Computed values

r²SCAN+U predicts that NiAs2O4 (P42/mbc) has a unit-cell volume of 385.3 Å³ and a number of atoms in the cell of 28.